Computed values

| formula | space group | method | result |
|---|---|---|---|
| AlAsBaO8P | P3m1 | GGA-PBEsol | volume of the conventional unit cell (Z = 1) 169.1 Å³; volume per atom 14.10 Å³ |
| S8Ta3W | Cmmm | GGA-PBEsol | volume of the conventional unit cell (24 atoms) 462.9 Å³ |
| Cd2Mg3S4Te | R3m | PET-OMat-S (machine-learned potential) | volume of the conventional unit cell (hexagonal axes) 783.6 Å³; number of formula units Z 3 |
| O20Ta2Ti3V4W | Cmmm | r2SCAN+U | volume of the conventional unit cell (60 atoms) 646.2 Å³; volume per atom 10.77 Å³ |